Simulation summary

Crystal	Space group	Method	Result
TiVO4	P21/c	GGA-PBE	conventional cell volume 123.7 Å³; number of formula units Z 2
PbO	Fm-3m, no. 225	GGA-PBEsol	conventional cell volume 138.8 Å³; number of atoms in the cell 8
SnSi₃O₈	C2, no. 5	rigid-ion Morse (force field)	conventional cell volume (24 atoms) 354.5 Å³; volume per atom 14.77 Å³
BaNi2In2	P4/nmm	r²SCAN	conventional cell volume 224.3 Å³; number of atoms in the cell 10; volume per atom 22.43 Å³
Ti₂HfCN₂	Immm, no. 71	PET-OMAD-S (machine-learned potential)	conventional cell volume 123.3 Å³; number of formula units Z 2; volume per atom 10.28 Å³
AgGaOS	P2₁/c, no. 14	SevenNet-l3i5+D3(BJ) (machine-learned potential)	conventional cell volume (16 atoms) 286.9 Å³
GeP3	R-3m	r2SCAN+D4	conventional cell volume (hexagonal axes, 24 atoms) 425.8 Å³
TlCrMo2O8	P-3m1	r2SCAN+U	conventional cell volume (Z = 1) 203.9 Å³; volume per atom 16.99 Å³
Mn₆FeCoNi₄	I4/mmm, no. 139	r²SCAN	conventional cell volume (24 atoms) 292.2 Å³; volume per atom 12.18 Å³
Ga₂SeS	P3m1, no. 156	LDA	conventional cell volume (8 atoms) 175.1 Å³
hcp Cd	P63/mmc	SevenNet-l3i5 (machine-learned potential)	conventional cell volume 46.09 Å³; number of atoms in the cell 2; volume per atom 23.05 Å³
LuNbSi	P4/nmm	r²SCAN	conventional cell volume 118.2 Å³; number of formula units Z 2; volume per atom 19.70 Å³